fergusonite holmium orthoniobate by r2SCAN => square root of the a-axis mean-square displacement of O at 298 K 0.083 Å, rms displacement of O along the b axis at 298 K 0.080 Å, u_rms of O along c at 298 K 0.083 Å
Zn2In2S5 (space group P63mc), at 600 K by r2SCAN+rVV10 => third-order anharmonic force in classically sampled thermal configurations as a percent of the harmonic force 28, four-phonon share of heat-carrying phonon scattering in per cent 16, percentage contribution of tunneling to thermal conductivity 12
EuK2SiSe5 (space group #14) by rVV10 => spin contribution to the Eu magnetic moment 6.71 Bohr magnetons
TaRu(101) (P4/mmm) on top of YPt2(110) (Fd-3m) by r2SCAN+rVV10 => work of interfacial separation 3.84 J m-2, shortest film–substrate distance 2.47 Å, contact potential difference V_CPD 0.19 eV
Y2IrAgC (space group P4/mmm) by r2SCAN => yttrium 4d occupation number per atom 2.1, Y 4d-band center vs. E_F (occupied states) -2.65 eV, iridium 5d occupation number per atom 7.5, Ir 5d-band center vs. E_F (occupied states) -3.34 eV, silver 4d occupation number per atom 9.8, Ag 4d-band center vs. E_F (occupied states) -5.14 eV
hafnium dodecaboride (110) (Fm-3m) on top of Y3TaO7(100) (C2221), lattice match 2 by r2SCAN+rVV10 (remark: this method failed a lab check: work of separation) => work of interfacial separation 2.09 J m-2
HgCdSSe (space group #46) by LDA => compression modulus 62 GPa
Y4NiS3 (space group P2/c) by r2SCAN => minimum yttrium–nickel bond distance d_min 2.70 Å, minimum yttrium–sulfur bond distance d_min 2.75 Å
barium indium arsenide BaIn2As2 (space group #10), (10-1)-oriented surface, In-terminated, with In and In beneath, from the bulk band edges by r2SCAN+rVV10 => conduction band minimum below the vacuum level 3.96 eV
Ni-Rh-Zn compound NiRh2Zn3 (space group #164) by r2SCAN => ħω_p (intraband, unscreened) 5.57 eV, smallest eigenvalue of the unscreened plasma frequency tensor 5.15 eV, lowest plasmon excitation energy 13.82 eV, plasmonic quality factor −ε_1/ε_2 at 633 nm 0.18, fraction of incident sunlight absorbed by an opaque specimen 38 %, daylight transmission at 10 nm thickness 26 %
CuFe on an a-HfO2 substrate by r2SCAN with HSE06 band edges (remark: a learned potential made the glass; doubtful) => E_F − E_v at the interface 3.839 eV
Fe-Rh-Pd compound Fe2Rh5Pd (space group #139) by r2SCAN => formation energy from the elements -0.09 eV/atom
BaAg2ScSe4 (space group I222) by r2SCAN+rVV10 => formation energy from the elements -1.18 eV/atom
Ga2Na2O2SSe (space group #6), V_{Se}^{0}, calculated in a cell of 32 atoms by HSE06 => calculated largest eigenvalue gap in the neighborhood of the Fermi level 2.971 eV, calculated energy separation between the highest filled and lowest empty states 2.971 eV
Sr2NiMoO6 (space group I4/m), (100) surface, ending in O over O by r2SCAN+U => E_SS − E_V (filled surface states) 0.48 eV, isotropic surface stress f (tensile positive) 0.4 N/m
magnesium beryllium selenide MgBeSe2 (space group #8), p-type carriers by r2SCAN + spin-orbit coupling => maximum power factor divided by relaxation time at 300 K 7.8 ×10¹⁰ W/(m K² s), maximum power factor divided by relaxation time at 600 K 22 ×10¹⁰ W/(m K² s), maximum power factor divided by relaxation time at 900 K 39 ×10¹⁰ W/(m K² s)